{"formula": "Ba3AgO", "sg": "C2/m", "xc": "r2SCAN+rVV10", "visible light transmittance of a 10 nm film [%]": 64, "energy width ΔE of the hyperbolic window [eV]": 0.00, "average interband ε₂ between 800 and 2500 nm": 20}
{"formula": "Mg2Zn7", "sg": "R-3m", "xc": "DFT-r2SCAN", "optical absorption per unit volume of a small spherical particle in water between 400 and 700 nm [μm²/μm³]": 7.4, "optical absorption per unit volume of a small spherical particle in water between 700 and 1350 nm [μm²/μm³]": 2.4}
{"formula": "trigonal CaAg2Se2", "sg": "P-3m1, No. 164", "xc": "MACE-MPA-0 (machine-learned potential)", "bulk modulus B_0 [GPa]": 50}
{"formula": "orthorhombic MnFePt2Ni4", "sg": "Pmm2, No. 25", "xc": "PBEsol+DMFT", "max. long-lived d moment (PM state) [μ_B]": 3.682, "max. instantaneous d moment [μ_B]": 3.823}
{"formula": "monoclinic Hf2S3Te", "sg": "C2/m, No. 12", "case": "free-standing 2D crystal, 1 monolayer", "xc": "r2SCAN+D3(BJ)", "cleavage energy E_cl [J m⁻²]": 0.3}
{"formula": "triclinic BaHgGe2O6", "sg": "P-1, No. 2", "xc": "DFT-r2SCAN", "crystal density [g cm⁻³]": 6.29, "energy relative to competing phases [meV/atom]": 42, "cohesion energy [eV atom⁻¹]": 4.58}
{"formula": "rhombohedral Mg3MoO6", "sg": "R3, No. 146", "xc": "DFT-r2SCAN", "remark": "signs depend on the cell's orientation", "ionic part of the EO coefficient r33 [pm/V]": 7.82, "ionic part of the EO coefficient r13 [pm/V]": 3.17, "ionic part of the EO coefficient r51 [pm/V]": 2.28, "ionic part of the EO coefficient r41 [pm/V]": -0.79, "ionic part of the EO coefficient r22 [pm/V]": -0.68, "ionic part of the EO coefficient r11 [pm/V]": -0.01}
{"formula": "orthorhombic C9H8N2O7", "sg": "Fdd2, No. 43", "xc": "r2SCAN+rVV10", "average Bader charge of C [e]": 0.92, "average Bader charge of H [e]": 0.10, "average Bader charge of O [e]": -1.08, "average Bader charge of N [e]": -0.73}
{"formula": "orthorhombic Ca3Cu2O5", "sg": "Immm, No. 71", "xc": "DFT-r2SCAN", "hull distance [meV/atom]": 4, "cohesion energy [eV atom⁻¹]": 5.08, "crystal density [g cm⁻³]": 4.49}
{"formula": "hexagonal Y2CSe", "sg": "P6_3/mmc, No. 194", "xc": "DFT-r2SCAN", "bulk modulus B_0 [GPa]": 104}
{"formula": "C14H16MnN2O6", "sg": "P21/c", "xc": "r2SCAN+rVV10", "magnitude of C_Q(Mn) [MHz]": 8.01, "Mn NQR frequency ν_NQR (highest line) [MHz]": 2.18}
{"formula": "monoclinic Ca3WO6 (tricalcium tungstate)", "sg": "C2/m, No. 12", "case": "hole-type charge carriers", "xc": "r2SCAN+SOC", "remark": "The holes are so heavy that they may hop rather than move in bands, which the calculation assumes", "thermoelectric power at 600 K and a carrier density of 1e+18 cm⁻³ [uV/K]": 865, "thermoelectric power at 600 K and a carrier density of 1e+19 cm⁻³ [uV/K]": 666, "thermoelectric power at 600 K and a carrier density of 1e+20 cm⁻³ [uV/K]": 468, "thermoelectric power at 600 K and a carrier density of 1e+21 cm⁻³ [uV/K]": 269}
{"formula": "CuZnMo2O8", "sg": "P1", "xc": "r2SCAN+U", "nearest-neighbour bond length d(Mo–O) [angstrom]": 1.72, "nearest-neighbour bond length d(Cu–O) [angstrom]": 1.90, "nearest-neighbour bond length d(Zn–O) [angstrom]": 1.96}
{"formula": "tetragonal MgScHfFe(110) surface", "sg": "P4mm, No. 99", "case": "film thickness 10.8 Å", "xc": "DFT-PBEsol", "surface energy σ [J m⁻²]": 1.4}
{"formula": "rhombohedral Gd6MoO12", "sg": "R-3, No. 148", "case": "absolute temperature 300 K", "xc": "DFT-r2SCAN", "lattice component of thermal conductivity (κ_l) [W m-1 K-1]": 3.3, "κ_L (isotopically pure) [W m-1 K-1]": 3.3, "lattice thermal conductivity including grain-boundary scattering (100 nm grains) [W m-1 K-1]": 2.3, "phonon thermal diffusivity D_ph [mm²/s]": 1.4, "C_V/V [MJ/(m³ K)]": 2.39, "heat-capacity-weighted relative anharmonic linewidth (% of phonon frequency)": 3.1}
{"formula": "rhombohedral Rh10BP4", "sg": "R-3m, No. 166", "xc": "DFT-r2SCAN", "formation energy [eV atom⁻¹]": -0.7}
{"formula": "Li5La5Si4N12", "sg": "P-4b2", "case": "Al on Si's site", "xc": "r2SCAN with HSE06 band edges", "remark": "further charges may be stable", "acceptor level (0/-1) above E_v [eV]": 0.74, "acceptor level (0/-1) below E_c [eV]": 2.80}
{"formula": "SnW3(PO4)6", "sg": "P1", "xc": "r2SCAN+U", "dE_g/dP [meV/GPa]": 16.5, "calculated V(dE_g/dV) [eV]": -0.92, "calculated logarithmic volume derivative of the minimum direct bandgap [eV]": -0.82, "volume dependence of the magnetic moment, ∂ln m/∂ln V": 0.03, "bulk modulus −V(∂P/∂V) [GPa]": 55.6}
{"formula": "monoclinic La6P2OSe3", "sg": "C2/m, No. 12", "xc": "r2SCAN+rVV10", "remark": "metallic, and in good metals electrons carry most of the heat", "bulk/shear modulus ratio": 1.76, "speed of sound (longitudinal) [km/s]": 4.78, "transverse sound velocity [km/s]": 2.72, "average sound speed v_avg [km/s]": 3.02, "T_Debye [K]": 304, "amorphous limit of the lattice thermal conductivity [W m-1 K-1]": 0.65}
{"formula": "trigonal ZrMo2O8 (zirconium molybdate)", "sg": "P-3m1, No. 164", "xc": "vdW-DF-C09", "electron effective mass m* [m_e]": 0.78}
{"formula": "wurtz-stannite AgCd2GaSe4", "sg": "Pmn2_1, No. 31", "case": "absolute temperature 300 K", "xc": "r2SCAN+rVV10", "median MFP of heat-carrying phonons [nm]": 55, "median group speed of heat-conducting phonon modes [km/s]": 1.4, "τ_median of heat-conducting phonons [ps]": 31}
{"formula": "monoclinic CdAsP", "sg": "C2, No. 5", "xc": "DFT-PBEsol", "formation energy [eV atom⁻¹]": -0.1}
{"formula": "LiZrSe2", "sg": "P-3m1", "xc": "DFT-r2SCAN", "perceptual lightness L*": 62, "a*": -14, "CIELAB yellow-blue coordinate b*": 9, "C* (CIELAB color)": 17}
{"formula": "monoclinic VO2F (vanadium dioxyfluoride)", "sg": "Cc, No. 9", "xc": "DFT-r2SCAN", "largest phonon frequency in the Brillouin zone [cm-1]": 1068, "highest zone-center longitudinal optical phonon frequency [cm-1]": 1049, "phonon band centre [cm-1]": 394, "Θ_D from the first moment of the phonon DOS [K]": 755, "maximum phonon gap [cm-1]": 31, "ZPVE [meV/atom]": 73.2}